Simulation summary

Within r²SCAN+rVV10, a bilayer with PtTeSe on top of MoSTe (remark: unreliable, as it has next to no gap) is found to have an interfacial binding energy (E$_b$) of 16.7 meV/Å² and a separation between the two sheets of 3.62 angstrom.
PdSe2 on PtSe2 was studied in r²SCAN+rVV10, where its interfacial binding energy (E$_b$) equals 15.60 meV/Å², its separation between the two sheets equals 3.262 angstrom and its interfacial dipole equals -0.035 eV.
a bilayer with MgAl$_2$Se$_4$ on top of MoSTe was studied in r²SCAN+rVV10, where its interfacial binding energy (E$_b$) equals 14.16 meV/Å², its separation between the two sheets equals 3.775 angstrom and its interfacial dipole equals -0.045 eV.
Within r²SCAN+rVV10, WSe2 on BiTeCl (remark: unreliable, as it has next to no gap) is found to have an interfacial binding energy (E$_b$) of 12.4 meV/Å² and a separation between the two sheets of 3.40 angstrom.
SnS2 on Mo0.5W0.5Se2 was studied in r²SCAN+rVV10, where its interfacial binding energy (E$_b$) equals 14.8 meV/Å², its separation between the two sheets equals 3.45 angstrom and its interfacial dipole equals 0.0244 eV.
Within r²SCAN+rVV10, a bilayer with ZrNBr on top of BiClTe is found to have an interfacial binding energy (E$_b$) of 11.82 meV/Å², a separation between the two sheets of 3.633 angstrom and an interfacial dipole of -0.064 eV.
Within r²SCAN+rVV10, ZrSSe on MoSSe is found to have an interfacial binding energy (E$_b$) of 15.7 meV/Å², a separation between the two sheets of 3.50 angstrom and an interfacial dipole of 0.0906 eV.
a bilayer with TiNBr on top of MoSe$_2$ was studied in r²SCAN+rVV10 (remark: unreliable, as it has next to no gap), where its interfacial binding energy (E$_b$) equals 13.29 meV/Å², its separation between the two sheets equals 3.53 angstrom and its interfacial dipole equals -0.045 eV.